Simulation summary

r²SCAN predicts that Sc6V21C26 in Fm-3m has a total magnetic moment of 0.00 μB per formula unit.
r²SCAN predicts that AlGe4 in Pmma has a total magnetic moment of 0.00 μB per formula unit.
r²SCAN+U predicts that CsBa$_2$Cr$_2$F$_{11}$ in I4/mmm has a total magnetic moment of 0.00 μB per formula unit.
HSE predicts that InCrO3 in Pnma (remark: not the ground state) has a total magnetic moment of 3.0 μB per formula unit.
r²SCAN+rVV10 predicts that rhombohedral LuAuTe2 in #166 has a total magnetic moment of 0.00 μB per formula unit.
r²SCAN gives CaPdBN in P4/nmm a total magnetic moment of 0.00 μB per formula unit.
PBE+U gives LiMnBO3 in P-6 (remark: other calculations of this phase find no net moment) a total magnetic moment of 1.67 μB per formula unit.
rSCAN gives Mn$_2$IrO$_4$ in Cmmm (remark: another spin order may be lower) a total magnetic moment of 8.99 μB per formula unit.